Y3Pt3In2Sn (Amm2) by r2SCAN → shear modulus 48.2 GPa, Young's modulus 127 GPa, Poisson ratio 0.31, density 10.2 g/cm³, hydrostatic bulk modulus 113 GPa, universal anisotropy index 0.47
Ag₂GeMg₂₉O₃₂ (Cmmm) by r2SCAN → shear modulus 111 GPa, Young's modulus 271 GPa